DFT results

compound & symmetry & theory & enthalpy of mixing ΔH_mix from the F4̄3m end members HgTe and HgSe [meV per atom] \\
\hline
ordered HgTe₀.₅Se₀.₅ & P4̄m2, #115 & optB88-vdW & 8.845 \\